Simulation summary

Mg₂NiI₆ in P-31m; r²SCAN+U+rVV10; Ni 3d orbital occupancy per atom: 8.5; nickel 3d band centre (filled states only, valence band top at zero): -3.58 eV; I 5p orbital occupancy per atom: 5.6; iodine 5p band centre (filled states only, valence band top at zero): -1.65 eV
La₆Sn₂Te₃Se in C2/m; r²SCAN+rVV10; Se 4p orbital occupancy per atom: 4.5; centroid of the occupied Se 4p PDOS (EF = 0): -4.21 eV
ordered LaIn₀.₅Al₁.₅ in Fmmm; DFT (r2SCAN); La 5d orbital occupancy per atom: 2.1; centroid of the occupied La 5d PDOS (EF = 0): -1.47 eV; La 4f orbital occupancy per atom: 0.1; centroid of the occupied La 4f PDOS (EF = 0): -1.29 eV; In 5s orbital occupancy per atom: 1.0; centroid of the occupied In 5s PDOS (EF = 0): -6.04 eV
K₂PdCl₄F₂ in I4/mmm; DFT (r2SCAN); K 3p orbital occupancy per atom: 6.0; potassium 3p band centre (filled states only, valence band top at zero): -11.31 eV; Pd 4d orbital occupancy per atom: 8.0; palladium 4d band centre (filled states only, valence band top at zero): -3.44 eV; Cl 3p orbital occupancy per atom: 5.4; chlorine 3p band centre (filled states only, valence band top at zero): -1.54 eV
CoPd₈Zn₂ in C2/m; DFT (r2SCAN); Co 3d orbital occupancy per atom: 7.5; centroid of the occupied Co 3d PDOS (EF = 0): -2.75 eV; Pd 4d orbital occupancy per atom: 9.4; centroid of the occupied Pd 4d PDOS (EF = 0): -2.65 eV; Zn 3d orbital occupancy per atom: 10; centroid of the occupied Zn 3d PDOS (EF = 0): -7.06 eV
Mg₆AgGa in I4/mmm; DFT (r2SCAN); Ag 4d orbital occupancy per atom: 9.9; centroid of the occupied Ag 4d PDOS (EF = 0): -5.57 eV; Ga 4s orbital occupancy per atom: 1.7; centroid of the occupied Ga 4s PDOS (EF = 0): -6.31 eV; Ga 4p orbital occupancy per atom: 3.6; centroid of the occupied Ga 4p PDOS (EF = 0): -2.79 eV
Cu₃AsS in P2₁/m; DFT (r2SCAN); S 3p orbital occupancy per atom: 4.9; centroid of the occupied S 3p PDOS (EF = 0): -4.04 eV
TlMnSeF₂ in P4/mmm; DFT (r2SCAN); Tl 6s orbital occupancy per atom: 1.7; centroid of the occupied Tl 6s PDOS (EF = 0): -5.38 eV; Tl 6p orbital occupancy per atom: 0.8; centroid of the occupied Tl 6p PDOS (EF = 0): -3.50 eV; Mn 3d orbital occupancy per atom: 5.1; centroid of the occupied Mn 3d PDOS (EF = 0): -2.69 eV
ordered Ba₀.₂Sr₀.₁Ca₀.₇ in Cmmm; DFT (r2SCAN); Ba 5p orbital occupancy per atom: 6.0; centroid of the occupied Ba 5p PDOS (EF = 0): -14.63 eV
Ba₃Bi₂RuO₉ in P-1; DFT (r2SCAN); Ba 5p orbital occupancy per atom: 5.9; barium 5p band centre (filled states only, valence band top at zero): -11.81 eV; Bi 6s orbital occupancy per atom: 1.5; bismuth 6s band centre (filled states only, valence band top at zero): -8.58 eV; Bi 6p orbital occupancy per atom: 1.2; bismuth 6p band centre (filled states only, valence band top at zero): -4.83 eV
C₅H₂S₄ in P2₁2₁2₁; r²SCAN+rVV10; C 2p orbital occupancy per atom: 3.1; H 1s orbital occupancy per atom: 0.6; hydrogen 1s band centre (filled states only, valence band top at zero): -7.18 eV; S 3p orbital occupancy per atom: 3.9; sulfur 3p band centre (filled states only, valence band top at zero): -3.65 eV
Re₂O₅(SO₄)₂ in Pbcm; r²SCAN+rVV10; Re 5d orbital occupancy per atom: 3.9; rhenium 5d band centre (filled states only, valence band top at zero): -4.97 eV; S 3p orbital occupancy per atom: 1.3; sulfur 3p band centre (filled states only, valence band top at zero): -6.07 eV; O 2p orbital occupancy per atom: 4.7; oxygen 2p band centre (filled states only, valence band top at zero): -2.87 eV
La2Ag5Ga3 in Ibam; DFT (r2SCAN); Ga 4s orbital occupancy per atom: 1.3; centroid of the occupied Ga 4s PDOS (EF = 0): -6.37 eV; Ga 4p orbital occupancy per atom: 2.5; centroid of the occupied Ga 4p PDOS (EF = 0): -2.27 eV
HgMnIO₆ in C2; DFT (r2SCAN); Hg 5d orbital occupancy per atom: 9.9; centroid of the occupied Hg 5d PDOS (EF = 0): -6.07 eV; Mn 3d orbital occupancy per atom: 4.9; centroid of the occupied Mn 3d PDOS (EF = 0): -3.47 eV; I 5p orbital occupancy per atom: 1.4; centroid of the occupied I 5p PDOS (EF = 0): -7.98 eV
La₄Ag₃Si in P4/mmm; DFT (r2SCAN); La 5d orbital occupancy per atom: 2.2; centroid of the occupied La 5d PDOS (EF = 0): -1.85 eV; La 4f orbital occupancy per atom: 0.2; centroid of the occupied La 4f PDOS (EF = 0): -1.33 eV; Ag 4d orbital occupancy per atom: 9.7; centroid of the occupied Ag 4d PDOS (EF = 0): -4.99 eV
RbAgB₂Cl₈ in R-3; r²SCAN+rVV10; Rb 4p orbital occupancy per atom: 6.0; rubidium 4p band centre (filled states only, valence band top at zero): -9.11 eV; Ag 4d orbital occupancy per atom: 9.9; silver 4d band centre (filled states only, valence band top at zero): -1.47 eV; B 2p orbital occupancy per atom: 2.1; Cl 3p orbital occupancy per atom: 5.3
Y₂CoIrAl in Imm2; DFT (r2SCAN); Y 4d orbital occupancy per atom: 2.1; centroid of the occupied Y 4d PDOS (EF = 0): -2.37 eV; Co 3d orbital occupancy per atom: 7.9; centroid of the occupied Co 3d PDOS (EF = 0): -1.84 eV; Ir 5d orbital occupancy per atom: 8.1; centroid of the occupied Ir 5d PDOS (EF = 0): -2.90 eV
C7H12INO in P-1; r²SCAN+rVV10; C 2p orbital occupancy per atom: 2.8; carbon 2p band centre (filled states only, valence band top at zero): -4.64 eV; H 1s orbital occupancy per atom: 0.7; hydrogen 1s band centre (filled states only, valence band top at zero): -4.82 eV; O 2p orbital occupancy per atom: 4.7; oxygen 2p band centre (filled states only, valence band top at zero): -2.54 eV
KNaTeF₆ in P312; DFT (r2SCAN); F 2p orbital occupancy per atom: 5.7; fluorine 2p band centre (filled states only, valence band top at zero): -3.62 eV
AuSn₂Sb in R3m; r²SCAN+rVV10; Sb 5s orbital occupancy per atom: 1.7; centroid of the occupied Sb 5s PDOS (EF = 0): -9.02 eV; Sb 5p orbital occupancy per atom: 3.2; centroid of the occupied Sb 5p PDOS (EF = 0): -2.94 eV
C₁₃H₆O₄S₅ in Cm; r²SCAN+rVV10; C 2p orbital occupancy per atom: 2.6; carbon 2p band centre (filled states only, valence band top at zero): -5.67 eV; H 1s orbital occupancy per atom: 0.7; hydrogen 1s band centre (filled states only, valence band top at zero): -7.18 eV; O 2p orbital occupancy per atom: 4.3; oxygen 2p band centre (filled states only, valence band top at zero): -5.26 eV
Rb₂Pd₄U₆S₁₇ in P4/mnc; DFT (r2SCAN); Rb 4p orbital occupancy per atom: 6.0; rubidium 4p band centre (filled states only, valence band top at zero): -11.01 eV; Pd 4d orbital occupancy per atom: 8.8; palladium 4d band centre (filled states only, valence band top at zero): -3.35 eV; U 6d orbital occupancy per atom: 2.4; U 5f orbital occupancy per atom: 2.8
Mg₂Hf₂Rh₃ in R-3m; DFT (r2SCAN); Hf 5d orbital occupancy per atom: 3.0; centroid of the occupied Hf 5d PDOS (EF = 0): -2.77 eV; Rh 4d orbital occupancy per atom: 8.5; centroid of the occupied Rh 4d PDOS (EF = 0): -2.77 eV
Mg₈Au₂In in C2/m; DFT (r2SCAN); Au 5d orbital occupancy per atom: 9.8; centroid of the occupied Au 5d PDOS (EF = 0): -5.43 eV; In 5s orbital occupancy per atom: 1.7; centroid of the occupied In 5s PDOS (EF = 0): -5.62 eV; In 5p orbital occupancy per atom: 3.7; centroid of the occupied In 5p PDOS (EF = 0): -2.33 eV